compound; symmetry; functional; result
Bi₂WO₆; No. 60; r²SCAN, without spin-orbit coupling, averaged at 300 K, over all directions; avg. m_h* 3.60 mₑ
Rb2CoTe2; Ibam; r²SCAN+rVV10; Co-site μ_spin magnitude (incl. SOC) 2.28 μB